We ran HSE06 on Ag_{Cd}-As_{Te} in CdTe (remark: the host may rearrange around Ag_Cd–As_Te(0); the host may rearrange around As_Te(+1)) and found that its binding energy of the complex ((Ag_{Cd}–As_{Te})^{0} from Ag_{Cd}^{-1} + As_{Te}^{+1}, positive means attraction) is 0.57 eV. When O on N's site next to P on Si's site in beta-Si3N4 in P63/m is calculated with PBE0 (remark: the host may rearrange around O_N(-1)), the binding energy of the complex ((O_{N}–P_{Si})^{0} from O_{N}^{-1} + P_{Si}^{+1}, positive means attraction) is 3.01 eV and the binding energy of the complex ((O_{N}–P_{Si})^{-2} from O_{N}^{-1} + P_{Si}^{-1}, positive means attraction) is 1.99 eV. When Ga_{Al}-O_{i} in α-Al2O3 is calculated with HSE06 (remark: some electrons of Ga_Al–O_i(-4) may be the host's own; Ga_Al–O_i(-4) may not be converged; some electrons of Ga_Al(-2) may be the host's own), the binding energy of the complex (Fermi level at the conduction band minimum, positive means attraction) is 0.05 eV.